Computed values

formula  functional  result
YOBr/SnSe2 vdW heterojunction  HSE06 with r²SCAN's spin-orbit shift  theoretical bandgap of the bottom layer 1.45 eV; theoretical bandgap of the top layer 5.89 eV
WSi2N4 on MoS2  HSE06 with r²SCAN's spin-orbit shift  theoretical bandgap of the bottom layer 2.07 eV; theoretical bandgap of the top layer 2.73 eV
WS2/GeH vdW heterojunction  HSE06 with r²SCAN's spin-orbit shift  theoretical bandgap of the bottom layer 1.95 eV; theoretical bandgap of the top layer 2.04 eV
BiBrTe on ZrS3  HSE06 with r²SCAN's spin-orbit shift  theoretical bandgap of the bottom layer 2.01 eV; theoretical bandgap of the top layer 1.41 eV
BiClTe/In2Se3-tet vdW heterojunction  HSE06 with r²SCAN's spin-orbit shift  theoretical bandgap of the bottom layer 1.50 eV
ZrNBr/WSi2N4 vdW heterojunction  HSE06 with r²SCAN's spin-orbit shift  theoretical bandgap of the bottom layer 2.730 eV; theoretical bandgap of the top layer 2.579 eV
PdSe2/MoSe2 vdW heterojunction  HSE06 with r²SCAN's spin-orbit shift  theoretical bandgap of the bottom layer 1.79 eV; theoretical bandgap of the top layer 2.25 eV